First-principles data

Rb2MnBr4 (I4/mmm, #139), Cs-on-Rb substitution, 1-in-8 replacement by vdW-DF-C09 => calculated largest spacing between adjacent energy levels near the Fermi level 2.075 eV, calculated gap between the highest occupied and lowest unoccupied levels 2.075 eV